Calculated properties

MnFeAl (space group Fmm2, no. 42) / rev-vdW-DF2 / total spin moment 0.22 μB/formula unit
LiAgSbNi3O8 (space group R3m) / PBE+U (remark: another spin order may be lower) / total spin moment 3.00 μB/formula unit
CsFe₂P₄ (space group I4/mmm, no. 139) / r2SCAN meta-GGA / total spin moment 0.00 μB/formula unit
RbBiMnTe₃ (space group P2₁/m, no. 11) / r2SCAN+rVV10 / total spin moment 0.00 μB/formula unit
titanium dibromide (space group P3̄m1, no. 164) / revTPSS (remark: it relaxed far from the starting structure; in its own antiferromagnetic order) / total spin moment 0.00 μB/formula unit
AcCo₂As₂ (space group I4/mmm, no. 139) / r2SCAN meta-GGA (remark: the magnetic order is undecided) / total spin moment 1.99 μB/formula unit
metaboric acid (space group P1, no. 1) / r2SCAN meta-GGA / total spin moment 0.00 μB/formula unit
AmS2 (space group P21/m) / r2SCAN meta-GGA (remark: not the ground state) / total spin moment 0.00 μB/formula unit
BaZnS₂ (space group Pnma, no. 62) / HSEsol / total spin moment 0.00 μB/formula unit
Hf₆MnP₂ (space group P6̄2m, no. 189) / r2SCAN meta-GGA / total spin moment 0.00 μB/formula unit
NpOs₂Si₂ (space group I4/mmm, no. 139) / DFT-LDA / total spin moment 3.10 μB/formula unit
PdNi4 (space group C2/m) / DFT (PBE) (remark: another spin order may be lower) / total spin moment 2.96 μB/formula unit
CdBe₄Se₅ (space group I4̄m2, no. 119) / r2SCAN+rVV10 / total spin moment 0.00 μB/formula unit
GdNdO₂ (space group R3̄m, no. 166) / rMS-RPBEl (remark: another spin order may be lower) / total spin moment 10.65 μB/formula unit
MnCrTe2 (space group P-3m1) / r2SCAN+rVV10 / total spin moment 0.00 μB/formula unit
RhCuNi₂Pd₂ (space group I4mm, no. 107) / DFT (PBEsol) (remark: another spin order may be lower) / total spin moment 1.33 μB/formula unit
LiZn2InTe4 (space group Cmcm) / r2SCAN meta-GGA / total spin moment 0.00 μB/formula unit
PBrCl₂ (space group Pnma, no. 62) / r2SCAN+D4 / total spin moment 0.00 μB/formula unit
LuSi (space group Cmcm) / r2SCAN meta-GGA / total spin moment 0.00 μB/formula unit
Sc₂O (space group I4₁/amd, no. 141) / r2SCAN meta-GGA / total spin moment 0.00 μB/formula unit
SrY₅In₃ (space group P6₃/mcm, no. 193) / r2SCAN meta-GGA / total spin moment 1.75 μB/formula unit
Cu₃Sn (space group Cmcm, no. 63) / r2SCAN meta-GGA / total spin moment 0.00 μB/formula unit
CaPbSnSe₃ (space group P3m1, no. 156) / r2SCAN+rVV10 / total spin moment 0.00 μB/formula unit
Mg₃FeO₄ (space group Pm3̄m, no. 221) / r2SCAN+U / total spin moment 0.00 μB/formula unit
BaCrFeO₄ (space group Cm, no. 8) / r2SCAN meta-GGA / total spin moment 0.00 μB/formula unit
Cu₃Nb₂N₃S (space group Cmcm, no. 63) / r2SCAN+rVV10 / total spin moment 0.00 μB/formula unit
TiAu₄In (space group Pmmm, no. 47) / r2SCAN meta-GGA / total spin moment 0.82 μB/formula unit
Co₂Pt₂NiAl₅ (space group Amm2, no. 38) / DFT (PBEsol) (remark: another spin order may be lower) / total spin moment 0.59 μB/formula unit
TiVO₄ (space group I4̄m2, no. 119) / DFT (PBE) / total spin moment 0.99 μB/formula unit
neptunyl fluoride (space group R3̄m, no. 166) / r2SCAN+rVV10 (remark: other calculations of this phase find no net moment) / total spin moment 1.0 μB/formula unit
C6N16 (space group P63/m) / HSE06 hybrid DFT / total spin moment 0.00 μB/formula unit
hexagonal Sc₃In / r2SCAN meta-GGA / total spin moment 1.9 μB/formula unit